First-principles data

HoNi10Si2 (No. 129)
functional: DFT-r2SCAN
resistivity times mean free path along worst axis: 19.9 ×10⁻¹⁶ Ω m²

Sr2Au6AlSi (R-3m)
functional: DFT-r2SCAN
interband ε2 (0.5 eV): 59
interband ε2 (0.75 eV): 43
interband ε2 (1 eV): 32
interband ε2 (1.25 eV): 27
interband ε2 (1.5 eV): 22
interband ε2 (2 eV): 13

Hg$_{2}$CdZnS$_{4}$ (I-42m, no. 121)
functional: HSEsol
formation energy: -0.6 eV/atom

a-S$_{38}$Te$_{30}$Ge$_{20}$Si$_{12}$
functional: r2SCAN with HSE06's shift
remark: a learned potential made the glass
refractive index at 1550 nm: 2.860

4H-silicon carbide, vacant carbon site complexed with a chlorine-for-carbon substitution
functional: DFT-r2SCAN
remark: Cl_C–v_C(+1) has rearranged away from the named sites
binding energy (positive if they attract) (Cl_C(+1) + v_C(0) → Cl_C–v_C(+1)): 3.03 eV

RbOH·H$_{2}$O (Cmc2$_{1}$, no. 36)
functional: DFT-r2SCAN
rms displacement at 298 K (H, a): 0.183 Å
rms displacement at 298 K (H, b): 0.196 Å
rms displacement at 298 K (H, c): 0.191 Å

Ba$_{3}$Ga$_{2}$Sn$_{4}$ (C2/m, no. 12)
functional: DFT-r2SCAN
field gradient Vzz (Ga): 1.94 ×10²¹ V/m²
field gradient's asymmetry (Ga): 0.14
quadrupole coupling size (Ga): 8.00 MHz
highest NQR line (Ga): 4.01 MHz

Ag4SbTe (P4/mmm)
functional: DFT-r2SCAN
absorption of a small sphere in water (400 to 700 nm): 15 μm²/μm³
absorption of a small sphere in water (700 to 1350 nm): 10 μm²/μm³

Zr$_{5}$Sb (C2/m, no. 12)
functional: DFT-r2SCAN
electrons per atom (filled shells, Zr 4d): 3.1
band centre from the Fermi level (filled shells, Zr 4d): -1.42 eV
electrons per atom (filled shells, Sb 5s): 1.5
band centre from the Fermi level (filled shells, Sb 5s): -10.33 eV
electrons per atom (filled shells, Sb 5p): 3.7
band centre from the Fermi level (filled shells, Sb 5p): -3.80 eV

Ba$_{2}$GaBiP (P2$_{1}$/m, no. 11)
functional: r2SCAN+rVV10
quadrupole coupling size (Bi): 479 MHz
highest NQR line (Bi): 73.1 MHz
field gradient Vzz (P): 4.57 ×10²¹ V/m²
field gradient's asymmetry (P): 0.91

Mg$_{6}$SnO$_{8}$ (Fm-3m, no. 225), p-type carriers
functional: r2SCAN with spin–orbit coupling
highest power factor over relaxation time (300 K): 29 ×10¹⁰ W/(m K² s)
highest power factor over relaxation time (600 K): 37 ×10¹⁰ W/(m K² s)
highest power factor over relaxation time (900 K): 40 ×10¹⁰ W/(m K² s)

ErAs (Fm-3m)
functional: DFT-r2SCAN
bulk modulus: 86 GPa

tetragonal aluminium sulfide
functional: DFT-r2SCAN
hole mass (in the ab plane): 0.80 m_e

ZrTi3N4 (Cmmm)
functional: r2SCAN with the coupling to phonons
Sommerfeld coefficient γ in r2SCAN, with any correction for spin-orbit coupling: 14.13 mJ/(mol K²)

Sr$_{2}$TaO$_{3}$N (Immm, no. 71)
functional: DFT-r2SCAN
shear modulus: 86 GPa
Young's modulus: 217 GPa

CuSe2 (Pa-3), Cu migration by the vacancy mechanism, path: the easiest
functional: r2SCAN on a learned potential's paths
migration barrier: 1.12 eV

MnPd$_{2}$Pb (Fm-3m, no. 225), (001) biaxial strain, ε = +2.4%
functional: DFT-r2SCAN
remark: doubtful
energy relative to the unstrained cell: 1.820 meV/atom

C$_{17}$H$_{13}$ClCuN$_{2}$O$_{6}$ (P-1, no. 2)
functional: r2SCAN+rVV10
other spins edge below the valence band top: 0.13 eV
other spins edge above the conduction band bottom: 0.40 eV

Ag$_{2}$HPS$_{4}$ (P1, no. 1)
functional: DFT-r2SCAN
lowest optical phonon at the zone centre (negative if imaginary): 35.33 cm⁻¹
mean electronic relative permittivity: 5.710
long-wavelength refractive index (mean over directions): 2.389

C2/m Ni3Sn4(100) on I41/a CaMoO4(101)
functional: r2SCAN+rVV10
shortest distance across: 1.88 Å

LiPtH$_{2}$F$_{8}$ (P-1, no. 2)
functional: r2SCAN+rVV10 shifted to the HSE06 gap
refractive index at long wavelengths: 1.79
electronic permittivity: 3.20
birefringence at long wavelengths: 0.315
birefringence at 589 nm: 1.601
onset of direct absorption at 1 per μm: 1.88 eV

Cs3PbPu2O9 (Cm)
functional: DFT-HSE06
computed least direct gap: 2.15 eV

MoW3Se7Te (P3m1)
functional: rVV10
volume: 22 Å³/atom

Li$_{3}$In$_{3}$Sn$_{5}$ (P6$_{3}$mc, no. 186)
functional: r2SCAN+rVV10
formation energy: -0.2 eV/atom